Calculated properties

CoGeRhTi in F-43m by r2SCAN -> titanium 3d density of states at the Fermi energy per eV per titanium atom 0.26, cobalt 3d density of states at the Fermi energy per eV per cobalt atom 0.059, rhodium 4d density of states at the Fermi energy per eV per rhodium atom 0.11, germanium 4s density of states at the Fermi energy per eV per germanium atom 0.003, germanium 4p density of states at the Fermi energy per eV per germanium atom 0.041
GaSnZr2 in P21/m by r2SCAN -> unscreened Drude ħω_p 3.40 eV, minimum Drude plasma frequency over polarization directions 2.49 eV, energy of the lowest plasmon mode 15.56 eV, solar absorptance αs (opaque) 50 %, luminous transmittance T_lum for a 10 nm thin film 27 %, spectral width of the hyperbolic regime 0.00 eV
P42/mnm IrO2(110) on I4/mmm Sr2TiO4(001) by r²SCAN+rVV10 with HSE06 band edges (remark: this method failed a lab check: a barrier's change between two metals on one substrate) -> n-type SBH 1.35 eV, p-type SBH 2.18 eV
xenotime O4PY, r2SCAN-optimized structure by r²SCAN0 -> calculated direct gap Eg^dir 9.23 eV; vs measured: band gap = 8.1 eV